First-principles data

* CrTi2MoN4 [#160]: MACE-MPA-0 (machine-learned potential) conventional cell volume (hexagonal axes) 228.1 Å³, number of atoms in the cell 24, volume per atom 9.504 Å³
* Na2Mg2PSb [P4mm]: AM05 conventional cell volume (6 atoms) 146.4 Å³
* Cs2TaBr6 [#225]: r2SCAN+rVV10 conventional cell volume 1219 Å³, number of atoms in the cell 36
* RbOH [#63]: revPBE conventional cell volume (Z = 4) 252.4 Å³